First-principles data

[r2SCAN+rVV10] a-Ge18Sb26Se56 (remark: a learned potential made the glass; this method failed its lab check; its conductivities tend to be low): κ at room temperature in the Allen-Feldman model = 0.156 W m-1 K-1, thermal diffusivity coefficient at room temperature = 0.118 mm²/s
[r2SCAN] PdPtGe2 [Pmc21]: σ_abs/V for a small spherical nanoparticle in water at λ = 400–700 nm = 13 μm²/μm³, σ_abs/V for a small spherical nanoparticle in water at λ = 700–1350 nm = 5.6 μm²/μm³
[r2SCAN+rVV10] Cs2Pd2Au [R-3m]: real part of the dielectric constant at a wavelength of 633 nm = -1.5, imaginary part of the dielectric function at 633 nm = 4.5
[r2SCAN-L] Hf2ZrN2 [R3m], at 10 GPa: mean atomic volume = 13.5 Å^3/atom